Simulation summary

At the HSE06 level, substitutional Zn on the Sn site next to substitutional Ga on the Sn site in tetragonal rutile SnO₂ (remark: the host may rearrange around Ga_Sn–Zn_Sn(-1)) shows a double acceptor level (-1/-2) above E_v of 1.66 eV and a double acceptor level (-1/-2) below E_c of 1.18 eV.